- beryllium molybdenum nitride (Be4MoN4) (P63/mmc, No. 194): r²SCAN unit cell volume (Z = 2) 139.7 Å³
- Nb-Ir compound NbIr (P4/mmm, No. 123): HSE cell volume V 31.23 Å³, number of atoms in the cell 2